HSE06 hybrid DFT run on BaTeF6 (Fdd2), Te 3d5/2 core electrons finished: core-level binding energy referenced to the VBM = 571.51 eV
SevenNet-l3i5 (machine-learned potential) run on CaMg4Ag2 (P42/mnm), neutral N interstitial, 28-atom cell, from the pure elements finished: formation energy = -0.3 eV
HSE06 with spin–orbit coupling run on rhombohedral bismuth telluride (R-3m), holes finished: thermopower S with 1e+18 carriers/cm³ at 600 K = 18 μV K⁻¹, thermopower S with 1e+19 carriers/cm³ at 600 K = 94 μV K⁻¹, thermopower S with 1e+20 carriers/cm³ at 600 K = 168 μV K⁻¹, thermopower S with 1e+21 carriers/cm³ at 600 K = 72 μV K⁻¹
r2SCAN+rVV10 run on K3Ce3MgS8 (R-3m) finished: ω_p = 0.16 eV, rms electron group velocity at E_F = 0.15 ×10⁵ m/s, ρλ = 333 ×10⁻¹⁶ Ω m², lowest Drude plasma frequency = 0.02 eV, ħω_p (max) = 0.20 eV, electrical resistivity times electron mean free path (ρ·λ) for transport along the best axis = 224 ×10⁻¹⁶ Ω m²
r2SCAN+rVV10 run on C16H22La2O14P4 (P-1) finished: pressure coefficient of the band gap dE_g/dP = -58.6 meV/GPa, calculated dE_g/d ln V = 1.89 eV, calculated change in the smallest direct energy gap per unit volumetric strain = 2.04 eV, bulk modulus B = 32.2 GPa
derived from the RPA on the volume (on r2SCAN's orbitals) run on MnCoSi2 (P2_1) finished: density (RPA) = 6.25 g cm⁻³
r2SCAN meta-GGA run on Sr2CaAg (P4mm) finished: calculated E_g = 0.0 eV
rigid-ion Morse (force field) run on ordered Mg0.5Zn0.5O (Pmn2_1) finished: atomic volume = 12 Å3/atom
r2SCAN meta-GGA run on CsFe2As2 (I4/mmm) finished: stiffness coefficient c11 = 72.5 GPa, stiffness coefficient c12 = 15.0 GPa, stiffness coefficient c13 = 22.0 GPa, stiffness coefficient c33 = 56.5 GPa, stiffness coefficient c44 = 23.6 GPa, stiffness coefficient c66 = 31.8 GPa
r2SCAN meta-GGA run on Sr3ZnAl4 (Pmmn) finished: intensity reflection coefficient at 450 nm = 53 %, intensity reflection coefficient at 550 nm = 55 %, intensity reflection coefficient at 633 nm = 54 %, intensity reflection coefficient at 650 nm = 54 %
r2SCAN+rVV10 run on K2PtCl6-type cesium hexachlorotechnetate, T/K = 300 finished: cutoff frequency for 50% of the phonon heat transport = 29 1/cm, cutoff frequency for 90% of the phonon heat transport = 63 1/cm
r2SCAN meta-GGA run on AgCuCr4Se8 (F-43m) finished: D(E_F) = 0.37 per eV per atom
r2SCAN+rVV10 run on 1T'-MoTe2(001)/molybdenum trioxide (100) junction (remark: this method failed a lab check: work of separation) finished: separation work = 0.28 J/m2
DFT-LDA run on spinel CdGa2O4 (Fd-3m) finished: average high-frequency dielectric constant = 4.546, directionally averaged long-wavelength refractive index = 2.132, birefringence n_∥ − n_⊥ relative to the optic axis = 0.000
r2SCAN with HSE06 band edges run on AgMg2InS4 (I-42m), In vacancy (remark: further charges may be stable) finished: E_ZPL (electron capture, initial charge +1) = 1.51 eV, classical barrier for nonradiative electron capture in the +1 charge state = 0.01 eV
r2SCAN meta-GGA run on Ba3MgRu2O9 (P63/mmc), at 600 K finished: lattice thermal conductivity (κ_l) along [100] = 2.0 W/mK, phonon thermal conductivity along b = 2.0 W/mK, κ_ph ∥ c = 2.2 W/mK
r2SCAN and r2SCAN+rVV10 run on InPSe3S (P1) (remark: signs depend on the cell's orientation) finished: electronic term of the EO tensor element r52 = 3.89 pm/V, electronic term of the EO tensor element r41 = 3.95 pm/V, electronic term of the EO tensor element r51 = -3.87 pm/V, electronic term of the EO tensor element r63 = 4.12 pm/V, electronic term of the EO tensor element r13 = -4.06 pm/V, electronic term of the EO tensor element r23 = 3.70 pm/V
HSE06 hybrid DFT run on Mn3OF6 (P1) finished: largest absolute integrated magnetization in any Mn atomic sphere = 4.21 μB, largest absolute integrated magnetization in any O atomic sphere = 0.13 μB, largest absolute integrated magnetization in any F atomic sphere = 0.11 μB
SOGGA run on Hf2TiTe6 (C2/m) (remark: doubtful: it includes the strain energy of another functional's geometry) finished: ΔH_f = -0.7 eV atom⁻¹
r2SCAN+rVV10 run on La2SiN2S2 (P2_1/c) finished: atomic volume = 20 Å3/atom
an independent-particle absorption spectrum (r2SCAN+rVV10, shifted to HSE06's gap) run on zirconium nickel tin half-Heusler finished: photovoltaic efficiency limit for an absorber thickness of 30 nm = 7.67 %, calculated absorption onset relative to the band gap = 0.64 eV, refractive-index anisotropy at 589 nm = 0.000, refractive index at 589 nm = 4.35
DFT (PBEsol) run on AgGaSnO4 (I-4) finished: atomic volume = 16 Å3/atom
r2SCAN+rVV10 run on Ca2HfSe4 (Pbam) finished: ΔH_f = -1.9 eV atom⁻¹
r2SCAN+rVV10 with HSE06 band edges run on P21 HfZrO4(001) [ferroelectric hafnia (100)] on P63mc ZnO(10-10), fit 2 finished: band offset VBM(HfZrO4) − VBM(ZnO) = -1.18 eV, band offset CBM(HfZrO4) − CBM(ZnO) = 2.02 eV